Computed values

Within r2SCAN meta-GGA, Sc6NiCu5 in No. 65 (remark: metallic, and in good metals electrons carry most of the heat) is found to have a B/G ratio of 2.23, a longitudinal speed of sound of 5.44 km s⁻¹, a transverse sound velocity of 2.88 km s⁻¹, a Debye velocity of 3.22 km s⁻¹, a Debye temperature θ_D of 375 K and a κ_L,min of 0.95 W/(m K).
The N(S) defect in BiGaIr2S6 in No. 11 (site 2e at 0.05 0.25 0.8) was studied in r2SCAN with HSE06 band edges, where its (−/0) level relative to the valence band maximum equals 0.04 eV and its (−/0) level's depth below the conduction band minimum equals 1.61 eV.
HfNb2C3 in P-3m1 was studied in r2SCAN meta-GGA, where its second-largest principal plasma energy ħω_p as a fraction of the largest equals 1, its total solar absorptance of a smooth, flat surface equals 46 %, its luminous transmittance in daylight (10 nm film) equals 49 %, its Q_LSP (−ε′/ε″) at 633 nm equals 0.07, its reflectance at 633 nm equals 41 % and its polarization contrast in reflectance at 633 nm equals 5 points.
Hf2ZrTi3N6 in No. 12 was studied in r2SCAN meta-GGA, where its free-carrier plasma energy without interband screening equals 6.61 eV, its minimum unscreened ħω_p over polarizations equals 6.35 eV, its lowest plasmon energy ħω_pl equals 15.32 eV, its Q_LSP (−ε′/ε″) at 633 nm equals 3.3, its solar absorptance at zero transmittance equals 21 % and its visible transmittance T_vis at a film thickness of 10 nm equals 64 %.
Within r2SCAN meta-GGA, Pd5Ag in No. 123 is found to have a phonon-limited in-plane resistivity ρ_ab at 300 K of 11.67 μΩ cm, a c-axis electron-phonon resistivity at 300 K of 15.26 μΩ cm, an EPC constant λ of 0.328 and an electron mean free path λ (300 K) of 9.817 nm.
CuGa3P2Se2 in No. 115 was studied in r2SCAN+rVV10, where its electron band mass equals 0.11 m₀.
Ru4Al3B2 in No. 123 was studied in r2SCAN meta-GGA, where its ⟨V_Bader⟩(Ru) equals 18.1 Å³, its ⟨V_Bader⟩(Al) equals 5.6 Å³ and its ⟨V_Bader⟩(B) equals 7.9 Å³.
Sc4GeCBi in Cmcm was studied in r2SCAN meta-GGA, where its principal component of the electric field gradient at the bismuth site equals -14.8 ×10²¹ V/m², its (V_xx − V_yy)/V_zz at the Bi site equals 0.26, its Bi quadrupolar coupling constant C_Q (absolute value) equals 151 MHz and its max. NQR freq. (Bi) equals 25.0 MHz.
Tl2ZnGeTe4 in No. 121 was studied in r2SCAN+rVV10, where its bandgap pressure coefficient α_P equals -186 meV/GPa, its calculated ∂E_g/∂(ln V) equals 5.31 eV, its calculated dE_g^dir/d ln V equals 4.47 eV and its bulk modulus of elasticity equals 28.5 GPa.
Cu6CoO8 in No. 225 was studied in r2SCAN+U, where its colour parameter L* equals 54, its redness (a*) equals -10, its b* coordinate in CIELAB colour space equals -8 and its CIE 1976 a,b chroma equals 13.
Within r2SCAN+U, SmCrTeO6 in No. 163 is found to have a m*_DOS (electrons) of 0.93 m₀, a 300 K effective density of conduction-band states N_C of 2.3e+19 per cm³, an energy difference from the first conduction band to the next with the same spin of 0.00 eV, an effective hole mass of 5.3 m₀, a density-of-states mass m_d* for holes of 6.2 m₀ and an effective density of states for holes at T = 300 K of 3.8e+20 per cm³.
a WSTe/PtSe2 heterobilayer was studied in r2SCAN+rVV10, where its interlayer binding energy equals 16.88 meV/Å^2, its interlayer distance d equals 3.674 Å and its interfacial dipole step ΔV equals -0.255 eV.
La3PtAl3Ge2 in No. 189 was studied in r2SCAN meta-GGA, where its free-carrier plasma energy without interband screening equals 2.71 eV, its minimum unscreened ħω_p over polarizations equals 2.61 eV, its lowest plasmon energy ħω_pl equals 13.89 eV, its solar absorptance at zero transmittance equals 48 %, its visible transmittance T_vis at a film thickness of 10 nm equals 19 % and its hyperbolic window width equals 0.00 eV.
Within r2SCAN meta-GGA, TaCuGe2 in No. 129 is found to have a principal component of the electric field gradient at the tantalum site of -7.14 ×10²¹ V/m², a (V_xx − V_yy)/V_zz at the Ta site of 0.00, a Ta quadrupolar coupling constant C_Q (absolute value) of 547 MHz, a max. NQR freq. (Ta) of 117 MHz, a principal component of the electric field gradient at the copper site of 2.19 ×10²¹ V/m² and a (V_xx − V_yy)/V_zz at the Cu site of 0.00.
K3Mo(PO4)2 in No. 164 was studied in r2SCAN+U shifted to the HSE06 gap, where its direct absorption onset at α = 1 μm⁻¹ equals 4.21 eV, its calculated absorption onset relative to the band gap equals 0.59 eV, its direct absorption onset at α = 10 μm⁻¹ equals 4.33 eV, its direct absorption coefficient at 589 nm equals 0.00 per μm and its η_max of an ideal 0.5 μm thick solar cell (direct transitions only) equals 0.0 %.
Within r2SCAN meta-GGA, Zr8Fe3Pt in No. 21 (+2.4% shear strain between [001] and [010]) is found to have a DOS near E_F (about ±0.4 eV) of 0.967 states/eV per atom, an E(ε) − E(0) of 0.501 meV/atom and a shear stress τ of 0.338 GPa.
Within r2SCAN meta-GGA, Ni9Pt2Ge in No. 123 is found to have a saturation magnetization of 0.51 T and a spin polarization ratio at the Fermi level of -64 %.
Bi4Si3O12 (110) [I-43d]/Hf2N2S (01-11) [P-3m1] was studied in r2SCAN+rVV10, where its work per unit area to separate the interface into two free surfaces equals 0.75 J/m^2, its d_min (film–substrate) equals 2.23 Å and its interface dipole barrier equals -0.35 eV.
CrIr3 in No. 221 was studied in r2SCAN meta-GGA, where its incompressibility equals 315 GPa.
Y5ScN6 in No. 12 was studied in r2SCAN meta-GGA, where its m*_DOS (electrons) equals 0.62 m₀, its 300 K effective density of conduction-band states N_C equals 1.2e+19 per cm³, its energy difference between the first and second conduction bands equals 1.42 eV, its effective hole mass equals 0.50 m₀, its density-of-states mass m_d* for holes equals 1.1 m₀ and its effective density of states for holes at T = 300 K equals 3e+19 per cm³.
Within DFT (PBEsol), La2Tm3Ru2 in C2/c is found to have a crystallographic density D_x of 9.23 g/cm³ and a density of states at the Fermi energy of 0.95 per eV per atom.
Within r2SCAN+U, Li2CoSi2O6 in No. 43 is found to have a hull distance of 11 meV/atom and a crystallographic density D_x of 3.02 g/cm³.
Within r2SCAN+U, Na2TiCl4 in No. 55 is found to have a Ti 3d PDOS per atom integrated over occupied states of 2.6, a VBM-referenced center of mass of the occupied Ti 3d partial DOS of -1.24 eV, a Cl 3p PDOS per atom integrated over occupied states of 5.7 and a VBM-referenced center of mass of the occupied Cl 3p partial DOS of -4.22 eV.
HfH2Se2 in No. 12 was studied in r2SCAN+D3(BJ) (remark: doubtful), where its volume equals 21 A^3/atom.